Computed values

At the r2SCAN meta-GGA level, BaNi4Sb12 (No. 204) shows a spectral position of the reflectivity minimum of 470 nm and a reflectivity at the dip of 56 %.

According to r2SCAN+rVV10, Bi2Cu2InO4S2 (I4/mmm) has a spectral position of the reflectivity minimum of 490 nm and a reflectivity at the dip of 15 %.

At the r2SCAN meta-GGA level, ScRhPdBi (F-43m) shows a spectral position of the reflectivity minimum of 620 nm and a reflectivity at the dip of 42 %.

At the r2SCAN meta-GGA level, TbAu2Si2 (No. 139) shows a spectral position of the reflectivity minimum of 630 nm and a reflectivity at the dip of 47 %.

According to r2SCAN meta-GGA, V11Ir (No. 71) has a spectral position of the reflectivity minimum of 430 nm and a reflectivity at the dip of 53 %.

At the r2SCAN+rVV10 level, La2MgSb4 (No. 115) shows a spectral position of the reflectivity minimum of 700 nm and a reflectivity at the dip of 33 %.

At the r2SCAN meta-GGA level, BaZnGe (No. 194) shows a spectral position of the reflectivity minimum of 520 nm and a reflectivity at the dip of 33 %.

At the r2SCAN meta-GGA level, BaRuIrGe2 (I-4m2) shows a spectral position of the reflectivity minimum of 440 nm and a reflectivity at the dip of 39 %.